Calculations on Zn$_{2}$Hg$_{2}$SSe$_{3}$ (P3m1) with Stillinger-Weber (force field) yield a conventional cell volume of 197.1 Å³ and a number of atoms in the cell of 8.
With DFT (PBEsol), we obtain for TiAgZnGa (Pmmm) a unit cell volume (Z = 1) of 61.59 Å³.
Calculations on AlBAs$_{2}$ (P3m1) with PET-OMat-S+D3(BJ) (machine-learned potential) yield a cell volume of 216.9 Å³, a number of atoms in the cell of 12 and a volume per atom of 18.08 Å³.
With MACE-MPA-0 (machine-learned potential), we obtain for Li2KAsI6 (R-3) a unit cell volume (hexagonal axes) of 1190 Å³ and a number of atoms in the cell of 30.
With r2SCAN meta-GGA, we obtain for Li$_{3}$Sc$_{3}$HfSe$_{8}$ (R-3m) a unit cell volume (hexagonal axes, 45 atoms) of 989.1 Å³.
With r2SCAN meta-GGA, we obtain for KSrSiTe$_{3}$ (C2/m) a unit cell volume of 935.3 Å³ and a number of formula units Z of 4.
With r2SCAN+rVV10, we obtain for Sr$_{4}$GeI$_{4}$ (C2/m) a conventional cell volume (18 atoms) of 722.5 Å³ and a volume per atom of 40.14 Å³.
With DFT (PBEsol), we obtain for Ti3Rh3Ni2B (P-62m) a unit-cell volume of 111.9 Å³, a number of formula units Z of 1 and a volume per atom of 12.44 Å³.
Calculations on NiCuAl (F-43m) with RPBE yield a unit cell volume (Z = 4) of 178.1 Å³.
With MACE-MPA-0 (machine-learned potential), we obtain for HgPt$_{5}$Pd$_{2}$ (I4/mmm) a unit-cell volume (16 atoms) of 258.0 Å³.
Calculations on CaNiSiGe$_{2}$ (I4mm) with PET-OMat-S (machine-learned potential) yield a cell volume (10 atoms) of 177.7 Å³.
With r2SCAN meta-GGA, we obtain for Zr3B4S (P63/mmc) a unit cell volume (Z = 2) of 192.5 Å³.
Calculations on La2YLuO6 (Pm) with DFT (PBE) yield a cell volume (Z = 1) of 148.9 Å³.
Calculations on SrSn3S4 (R-3m) with r2SCAN meta-GGA yield a unit-cell volume (hexagonal axes) of 613.9 Å³, a number of atoms in the cell of 24 and a volume per atom of 25.58 Å³.
With vdW-DF-cx, we obtain for Ga$_{4}$SnBi$_{2}$Se (I-42m) a volume of the unit cell (16 atoms) of 471.0 Å³.
Calculations on NaAg$_{5}$Si$_{3}$O$_{9}$ (P2$_{1}$/c) with r2SCAN meta-GGA yield a unit cell volume (72 atoms) of 993.6 Å³.